According to r²SCAN+U, Cr1 F6 Sn1 Tl2 (space group Pmmn) has an electrons per atom (filled shells, Sn 5s) of 1.6, a band centre from the valence band top (filled shells, Sn 5s) of -5.50 eV, an electrons per atom (filled shells, Sn 5p) of 0.9, a band centre from the valence band top (filled shells, Sn 5p) of -5.71 eV, an electrons per atom (filled shells, F 2p) of 5.6 and a band centre from the valence band top (filled shells, F 2p) of -5.91 eV.